First-principles data

- InBS2 in #166: DFT (r2SCAN) (remark: without LO-TO splitting) highest Γ-point phonon frequency 741 cm-1
- Na2PtO2 (001)/TiS3 (001) junction, coincidence cell 2: r2SCAN+rVV10 ideal work of separation 0.580 J m-2, minimum distance across the interface d_min 2.91 Å, interfacial dipole energy -2.20 eV